Calculated properties

Q: What does r2SCAN meta-GGA give for Mg2Nb2Ir3 (space group R-3m)?
A: The C11 is 285 GPa, the C12 is 129 GPa, the C13 is 94.3 GPa, the C33 is 180 GPa, the C44 is 64.4 GPa and the C14 is 16.1 GPa.

Task: estimate the r2SCAN meta-GGA result for LaGa$_3$ (space group C2/m).
Answer: C11 161 GPa, C12 33.1 GPa, C13 31.1 GPa, C22 127 GPa, C23 52.7 GPa and C33 143 GPa

Task: estimate the r2SCAN meta-GGA result for BaAgScS3 (space group P21/m).
Answer: C11 67.4 GPa, C12 33.9 GPa, C13 43.4 GPa, C22 113 GPa, C23 39.3 GPa and C33 101 GPa

Q: What does r2SCAN meta-GGA give for SrCa2Rh (space group Pnma)?
A: The C11 is 60.2 GPa, the C12 is 26.7 GPa, the C13 is 25.3 GPa, the C22 is 35.3 GPa, the C23 is 15.3 GPa and the C33 is 43.6 GPa.